1. triclinic Sr₃FeNb₂O₉ [P1̄, No. 2]: r²SCAN+U splitting between the top valence band and the next same-spin band 1.08 eV